compound  space group  method  spin Hall conductivity in r2SCAN with the spin along its own flow [ħ/e S/cm]  spin Hall conductivity in r2SCAN [ħ/e S/cm]
Mo3CoB3  Cmcm  r²SCAN, intrinsic part, bands filled at 300 K  180  -215